Computed values

[r2SCAN meta-GGA] WGeAs (C2/m): absorption cross section per particle volume (C_abs/V) for a small sphere immersed in water, 400 to 700 nm = 6.1 μm²/μm³, absorption cross section per particle volume (C_abs/V) for a small sphere immersed in water, 700 to 1350 nm = 2.9 μm²/μm³
[r2SCAN meta-GGA] LuTl3 (Pm-3m, #221): absorption cross section per particle volume (C_abs/V) for a small sphere immersed in water, 400 to 700 nm = 15 μm²/μm³, absorption cross section per particle volume (C_abs/V) for a small sphere immersed in water, 700 to 1350 nm = 2.3 μm²/μm³